Q: What does DFT (r2SCAN) give for corundum-type Ga2O3?
A: The highest polar longitudinal optical phonon frequency is 704 cm⁻¹.

Q: What does r2SCAN and HSE06 give for ZnIrF6 in P-31c?
A: The highest polar longitudinal optical phonon frequency is 650 cm⁻¹.